First-principles data

With BEEF-vdW, we obtain for BiNaCs₂ (P6₃/mmc, hexagonal) a unit cell volume of 419.0 Å³, a number of formula units Z of 2 and a volume per atom of 52.38 Å³.
Calculations on Al₂Pd₂VTa (P-4m2, tetragonal) with PBEsol yield a unit cell volume of 103.2 Å³ and a number of formula units Z of 1.
Calculations on GaAlNa₂Te₄ (Pc, monoclinic) with GAM yield a unit-cell volume of 584.9 Å³ and a number of formula units Z of 2.
With SevenNet-l3i5 (machine-learned potential), we obtain for GeSiO₄ (C2/m, monoclinic) a unit cell volume of 423.7 Å³ and a number of formula units Z of 8.
With PBEsol, we obtain for ZrTa5C6 (P2/m) a unit cell volume (Z = 1) of 134.6 Å³.
With PET-OMat-S (machine-learned potential), we obtain for TiZrMg₂S₆ (R3, rhombohedral) a volume of the conventional unit cell (hexagonal axes) of 611.0 Å³, a number of formula units Z of 3 and a volume per atom of 20.37 Å³.
With r2SCAN, we obtain for LaCu3Ge (Cmcm) a cell volume V (20 atoms) of 353.6 Å³.
Calculations on KTl3In2I6 (C2/m) with r2SCAN+rVV10 yield a unit cell volume of 1004 Å³ and a number of atoms in the cell of 24.
Calculations on beta-Ag₂Se with MACE-MPA-0+D3(BJ) (machine-learned potential) yield a unit cell volume of 233.7 Å³, a number of formula units Z of 4 and a volume per atom of 19.47 Å³.
Calculations on Lu₂GdSmS₆ (P2₁/m, monoclinic) with PBE+U yield a volume of the conventional unit cell (20 atoms) of 460.2 Å³ and a volume per atom of 23.01 Å³.
Calculations on SiC (P3m1) with GFN1-xTB (tight binding) (remark: doubtful: it relaxed to a cell whose proportions differ from the given one's by over 8%) yield a conventional cell volume of 71.38 Å³ and a number of formula units Z of 3.
With r2SCAN, we obtain for FeNbAs (F-43m, cubic) a unit cell volume of 181.7 Å³ and a number of formula units Z of 4.
With WC, we obtain for A15 SnTa₃ a unit cell volume (Z = 2) of 146.5 Å³ and a volume per atom of 18.31 Å³.
With r2SCAN+rVV10, we obtain for KHSO₄·H₂O (P1, triclinic) a volume of the unit cell of 115.4 Å³ and a number of formula units Z of 1.
With r2SCAN, we obtain for Ga₂Co₃Gd (P6/mmm, hexagonal) a cell volume V (18 atoms) of 269.1 Å³.
Calculations on IrTi₃N (Pm-3m, cubic) with PBEsol yield a unit cell volume of 65.97 Å³ and a number of formula units Z of 1.